{"compound": "Y2Mn12P7", "space_group": "P-6", "method": "DFT (r2SCAN)", "modulus of rigidity [GPa]": 77.3, "tensile modulus [GPa]": 180, "Poisson ratio": 0.16, "ρ_calc [g/cm³]": 5.90, "hydrostatic bulk modulus [GPa]": 88.2, "universal anisotropy": 0.05}